Calculated properties

When NiOs₂Al₃ (space group Cmmm) is calculated with r2SCAN, the unit cell volume is 156.0 Å³ and the number of atoms in the cell is 12.
We ran PET-OMat-S (machine-learned potential) on ZrMo₂N₃ (space group Immm) and found that its unit cell volume is 131.8 Å³ and its number of atoms in the cell is 12.
We ran PET-MAD-S 1.6 (machine-learned potential) on SrCu2CdSb2 (space group P-3m1) and found that its unit cell volume is 136.0 Å³ and its number of atoms in the cell is 6.
When Li₂CoF₄ (space group P1) is calculated with r2SCAN, the unit cell volume is 287.8 Å³ and the number of formula units Z is 4.
We ran HSE06 on Ta4Mo (space group R-3m) and found that its unit cell volume (hexagonal axes) is 262.0 Å³ and its number of formula units Z is 3.
We ran PET-OMat-S (machine-learned potential) on cubic caesium lead iodide and found that its unit cell volume is 261.6 Å³, its number of atoms in the cell is 5 and its volume per atom is 52.31 Å³.
When Ba₂ZnO₃ (space group C2/c) is calculated with PBEsol, the unit cell volume (Z = 8) is 816.1 Å³ and the volume per atom is 17.00 Å³.
We ran PET-OMAD-S (machine-learned potential) on CaCuPd₃Zn₂ (space group Fmm2) and found that its unit cell volume (28 atoms) is 435.4 Å³.